InGa3N4 (space group Cm), Co on Ga's site by r2SCAN, against HSE06's band edges => donor level below the CBM 1.58 eV, acceptor ionisation energy (EA − EV) 1.70 eV, depth ΔE of the deepest defect level from the closer of Ec and Ev 0.60 eV
Cu2HgSiTe2Se2 (space group C2), N(i) by r2SCAN+rVV10, against HSE06's band edges => donor level below the CBM 0.78 eV, acceptor ionisation energy (EA − EV) 0.54 eV, depth ΔE of the deepest defect level from the closer of Ec and Ev 0.30 eV
β-MgMoO4 (space group C2/m), interstitial Zn by r2SCAN, against HSE06's band edges => donor level below the CBM 1.25 eV, acceptor ionisation energy (EA − EV) 5.10 eV, depth ΔE of the deepest defect level from the closer of Ec and Ev 2.04 eV
BeSiN2 (space group Pna21), interstitial F by r2SCAN, against HSE06's band edges => donor level below the CBM 3.56 eV, acceptor ionisation energy (EA − EV) 2.36 eV, depth ΔE of the deepest defect level from the closer of Ec and Ev 2.36 eV
Ca3Mg2Cu2P4 (space group P-3m1), Li(i) by a hydrogen-like model (on r2SCAN's band mass) (remark: a hydrogen-like estimate) => donor level below the CBM 0.03 eV, depth ΔE of the deepest defect level from the closer of Ec and Ev 0.03 eV
RbKNaBiTe3 (space group P213), H(i) by r2SCAN+rVV10, against HSE06's band edges => donor level below the CBM 0.96 eV, acceptor ionisation energy (EA − EV) 1.38 eV, depth ΔE of the deepest defect level from the closer of Ec and Ev 0.96 eV
ScGa3N4 (space group Cm), Au(i) by a hydrogen-like model (on r2SCAN's band mass) (remark: a hydrogen-like estimate) => donor level below the CBM 0.02 eV
ScAl3N4 (space group Cm), Hg on Al's site by r2SCAN, against HSE06's band edges => donor level below the CBM 4.30 eV, acceptor ionisation energy (EA − EV) 1.38 eV, depth ΔE of the deepest defect level from the closer of Ec and Ev 1.38 eV, defect emission peak energy 3.21 eV, defect capture barrier Eb (classical) 5.84 eV
MgCdSi2P4 (space group I-4), Al(Si) by r2SCAN, against HSE06's band edges => donor level below the CBM 1.84 eV, acceptor ionisation energy (EA − EV) 0.27 eV, depth ΔE of the deepest defect level from the closer of Ec and Ev 0.27 eV
Cs2Zn3S4 (space group Ibam), Ge(Zn) by r2SCAN, against HSE06's band edges => donor level below the CBM 2.36 eV, acceptor ionisation energy (EA − EV) 3.22 eV, depth ΔE of the deepest defect level from the closer of Ec and Ev 1.63 eV
copper thiocyanate (space group P63mc), Ge(S) by r2SCAN, against HSE06's band edges => donor level below the CBM 2.54 eV, acceptor ionisation energy (EA − EV) 1.78 eV, depth ΔE of the deepest defect level from the closer of Ec and Ev 1.42 eV
Sc2Se2S (space group C2/m), Ag(i) by a hydrogen-like model (on r2SCAN's band mass) (remark: a hydrogen-like estimate) => donor level below the CBM 0.01 eV, depth ΔE of the deepest defect level from the closer of Ec and Ev 0.01 eV
Sc4Hf3O12 (space group P-1), Cu(i) by r2SCAN, against HSE06's band edges => donor level below the CBM 1.23 eV, depth ΔE of the deepest defect level from the closer of Ec and Ev 2.56 eV, acceptor ionisation energy (EA − EV) 4.76 eV
chalcopyrite ZnGeSb2 (space group I-42d), interstitial Ga by a hydrogen-like model (on r2SCAN's band mass) (remark: a hydrogen-like estimate) => donor level below the CBM 0.00 eV, depth ΔE of the deepest defect level from the closer of Ec and Ev 0.00 eV
monoclinic As2Se3 (space group P21/c), P on Se's site by r2SCAN+rVV10, against HSE06's band edges => donor level below the CBM 1.16 eV, acceptor ionisation energy (EA − EV) 0.84 eV, depth ΔE of the deepest defect level from the closer of Ec and Ev 0.84 eV, defect emission peak energy 0.64 eV, defect capture barrier Eb (classical) 0.18 eV
pyrochlore lanthanum hafnium oxide (space group Fd-3m), Ag(i) by r2SCAN, against HSE06's band edges => donor level below the CBM 1.35 eV, acceptor ionisation energy (EA − EV) 4.64 eV, depth ΔE of the deepest defect level from the closer of Ec and Ev 1.35 eV
Li2TaNbO6 (space group R3), Li(i) by r2SCAN, against HSE06's band edges => donor level below the CBM 0.66 eV, depth ΔE of the deepest defect level from the closer of Ec and Ev 0.66 eV
Ba2Cu2S3 (space group C2/m), Ni(i) by r2SCAN+rVV10, against HSE06's band edges => donor level below the CBM 0.94 eV, acceptor ionisation energy (EA − EV) 1.36 eV, depth ΔE of the deepest defect level from the closer of Ec and Ev 0.57 eV
strontium aluminate (space group P21), Li(i) by a hydrogen-like model (on r2SCAN's band mass) (remark: a hydrogen-like estimate) => donor level below the CBM 0.08 eV, depth ΔE of the deepest defect level from the closer of Ec and Ev 0.08 eV
h-BN-type magnesia, Ag(i) by r2SCAN, against HSE06's band edges => donor level below the CBM 0.71 eV, depth ΔE of the deepest defect level from the closer of Ec and Ev 0.71 eV
Ba2ZnO3 (space group C2/c), Mg(i) by r2SCAN, against HSE06's band edges => donor level below the CBM 1.25 eV, depth ΔE of the deepest defect level from the closer of Ec and Ev 1.25 eV
AgZn3GaS5 (space group P1), Ge(Ga) by r2SCAN, against HSE06's band edges => donor level below the CBM 1.01 eV, depth ΔE of the deepest defect level from the closer of Ec and Ev 1.01 eV
cubic SrTiO3 (space group Pm-3m), interstitial Zn by a hydrogen-like model (on r2SCAN's band mass) (remark: a hydrogen-like estimate) => donor level below the CBM 0.00 eV, depth ΔE of the deepest defect level from the closer of Ec and Ev 0.00 eV
ScGa7N8 (space group Cm), interstitial Na by a hydrogen-like model (on r2SCAN's band mass) (remark: a hydrogen-like estimate) => donor level below the CBM 0.03 eV, depth ΔE of the deepest defect level from the closer of Ec and Ev 0.03 eV
Sr3SnO (space group P63/mmc), H(i) by r2SCAN, against HSE06's band edges => donor level below the CBM 0.92 eV, acceptor ionisation energy (EA − EV) 0.26 eV, depth ΔE of the deepest defect level from the closer of Ec and Ev 0.26 eV, H⁺ interstitial formation energy at the valence band edge 0.76 eV
brownmillerite Sr2In2O5, Pd(In) by r2SCAN, against HSE06's band edges => donor level below the CBM 0.99 eV, acceptor ionisation energy (EA − EV) 1.86 eV, depth ΔE of the deepest defect level from the closer of Ec and Ev 0.99 eV, defect emission peak energy 0.41 eV, defect capture barrier Eb (classical) 0.05 eV
Hg2Cd3SeS4 (space group I-4m2), Sb on S's site by r2SCAN+rVV10, against HSE06's band edges => donor level below the CBM 0.43 eV, acceptor ionisation energy (EA − EV) 0.62 eV, depth ΔE of the deepest defect level from the closer of Ec and Ev 0.43 eV, defect emission peak energy 0.44 eV, defect capture barrier Eb (classical) 0.26 eV
MgZn3Te4 (space group P-43m), interstitial H by r2SCAN+rVV10, against HSE06's band edges => donor level below the CBM 1.30 eV, acceptor ionisation energy (EA − EV) 1.07 eV, depth ΔE of the deepest defect level from the closer of Ec and Ev 1.07 eV, H⁺ interstitial formation energy at the valence band edge 1.05 eV